Simulation summary

As8Te9 in R-3m; HSE; computed VBM–CBM gap 0.00 eV